We ran r²SCAN+rVV10 on Sr₂OIF (Cmme, orthorhombic) and found that its ratio of bulk to shear moduli (K/G) is 2.03, its speed of longitudinal sound waves is 3.43 km/s, its transverse speed of sound is 1.87 km/s, its average sound velocity is 2.09 km/s, its Debye characteristic temperature is 215 K and its glass limit of κ_lat is 0.48 W m-1 K-1.

We ran r²SCAN+rVV10 on Tl₂PaI₄Br₂ (C2/m, monoclinic) and found that its shortest Pa–Br distance is 2.77 Å, its shortest Pa–I distance is 3.03 Å and its shortest Tl–Br distance is 3.39 Å.